Computed values

r2SCAN meta-GGA run on Au7Cu3 in P4/mmm, no. 123 finished: unit-cell volume = 157.5 Å³, number of formula units Z = 1
DFT (PBEsol) run on PtTa4 in Fmmm, no. 69 finished: unit cell volume (20 atoms) = 341.4 Å³
EAM (force field) run on Au5Pb in R32 finished: unit-cell volume (hexagonal axes) = 343.4 Å³, number of formula units Z = 3
r2SCAN meta-GGA run on AlInSr3O6 in R-3c, no. 167 finished: conventional cell volume (hexagonal axes) = 891.7 Å³, number of formula units Z = 6, volume per atom = 13.51 Å³
r2SCAN meta-GGA run on Ag15Ca2Sr2 in R-3m, no. 166 finished: volume of the unit cell (hexagonal axes) = 1204 Å³, number of formula units Z = 3
HSE06 hybrid DFT run on CaCu3Ge in P4mm finished: unit-cell volume = 88.40 Å³, number of atoms in the cell = 5
SCAN run on Bi3Sb2Te in P-3m1, no. 164 finished: conventional cell volume (6 atoms) = 192.6 Å³
DFT (PBE) run on Zn5Ni8B4 in Cmmm, no. 65 finished: unit cell volume (34 atoms) = 352.9 Å³
PET-OMat-S (machine-learned potential) run on Al6Ga2Fe in P-62m, no. 189 finished: cell volume (Z = 1) = 143.5 Å³
r2SCAN meta-GGA run on HfPt2Zn in Fm-3m finished: volume of the unit cell = 260.8 Å³, number of atoms in the cell = 16
PET-OMat-S (machine-learned potential) run on HfNbTiN3 in P312 finished: volume of the unit cell (12 atoms) = 134.2 Å³
r2SCAN meta-GGA run on tetragonal SiS2 finished: volume of the unit cell (Z = 4) = 268.2 Å³, volume per atom = 22.35 Å³
GFN1-xTB (tight binding) run on Si2GeC in P-4m2, no. 115 finished: cell volume = 65.23 Å³, number of formula units Z = 1
r2SCAN meta-GGA run on CuZnO2 in P4/mmm, no. 123 finished: cell volume V = 37.79 Å³, number of formula units Z = 1
DFT (PBEsol) run on RhMn4Li7O12 in C2, no. 5 finished: unit-cell volume (48 atoms) = 412.3 Å³
r2SCAN meta-GGA run on BeCd4S5 in I-4 finished: unit cell volume = 454.1 Å³, number of atoms in the cell = 20